Calculated properties

| Crystal | Symmetry | System | Method | Remark | Result |
|---|---|---|---|---|---|
| Ba2CaPd3O6 | #69 | Bi_Pd (site 2 of 2), 1 in 6 | GGA-PBEsol | doubtful: the moment doesn't fit the electron count, so bands are partly filled on this k-mesh | total magnetic moment per cell 0.852 μB; highest spin magnetic moment among all atomic sites 0.104 μB |
| ZrMnAs2 | #129 | - | r2SCAN meta-GGA | - | (ρλ)_max (worst transport axis) 48.4 ×10⁻¹⁶ Ω m²; degree of transport spin polarisation 18 % |
| IrRu | I41/amd | - | r2SCAN meta-GGA | - | basal-plane ρ_e-ph at 300 K 6.864 micro-ohm cm; ρ_ph(300 K) along c 7.580 micro-ohm cm; λ 0.554; electron mean free path λ (300 K) 6.250 nm |
| Heusler Ni2NbAl | - | - | r2SCAN meta-GGA | - | single-axis rms displacement u_rms (Ni, 298 K) 0.125 Å; single-axis rms displacement u_rms (Nb, 298 K) 0.075 Å; single-axis rms displacement u_rms (Al, 298 K) 0.079 Å |
| Co2Ge | Pnma | at 600 K | r2SCAN meta-GGA | - | ω at 50% κ_ph accumulation (100 nm grains) 96 cm-1; ω at 90% κ_ph accumulation (100 nm grains) 221 cm-1 |
| K3TbBi2Te6 | #12 | - | r²SCAN+rVV10 | - | atomic volume 36.0 Å³ per atom |
| ZnPu2F8 | C2/m | - | r²SCAN+U | - | mean atoms-in-molecules (AIM) charge on Zn 1.54 e; mean atoms-in-molecules (AIM) charge on Pu 2.37 e; mean atoms-in-molecules (AIM) charge on F -0.78 e |
| C9H7N5 | #2 | - | r²SCAN+rVV10 | - | single-crystal elastic constant C45 2.5 GPa; single-crystal elastic constant C46 1.1 GPa; single-crystal elastic constant C56 -1.7 GPa |
| CoCrSbO6 | P42nm | - | r²SCAN+U | - | phonon free energy F_ph(50 K) 79 meV per atom; phonon free energy F_ph(100 K) 79 meV per atom; phonon free energy F_ph(200 K) 73 meV per atom; phonon free energy F_ph(298 K) 62 meV per atom; phonon free energy F_ph(600 K) -7 meV per atom; phonon free energy F_ph(1000 K) -152 meV per atom |
| C12H12N2Te2 | #2 | - | r²SCAN+rVV10 | - | single-crystal elastic constant C44 4.5 GPa; single-crystal elastic constant C55 10.2 GPa; single-crystal elastic constant C66 6.7 GPa; single-crystal elastic constant C14 -0.2 GPa; single-crystal elastic constant C15 -1.4 GPa; single-crystal elastic constant C16 -3.2 GPa |
| Ta4Ir5Sb5 | #82 | valence-band holes | HSE06 + spin-orbit coupling | - | Seebeck coefficient (1e+18 cm⁻³ doping, 600 K) 693 uV/K; Seebeck coefficient (1e+19 cm⁻³ doping, 600 K) 495 uV/K; Seebeck coefficient (1e+20 cm⁻³ doping, 600 K) 298 uV/K; Seebeck coefficient (1e+21 cm⁻³ doping, 600 K) 118 uV/K |
| Tl2W2O7 | #14 | - | r2SCAN meta-GGA | - | average Bader volume per Tl atom 27.2 Å³; average Bader volume per W atom 9.0 Å³; average Bader volume per O atom 13.8 Å³ |